Calculated properties

Compound & Symmetry & Method & Electron mobility at 300 K (mean over directions) [cm²/(V s)] & Electron mobility at 300 K (in the strained plane, on average) [cm²/(V s)] & Electron mobility at 300 K (normal to the strained plane) [cm²/(V s)] \\
\hline
zinc-blende MgSe & F4̄3m, No. 216 & PBEsol on HSE06 bands + SOC & 316.6 & 316.6 & 316.6 \\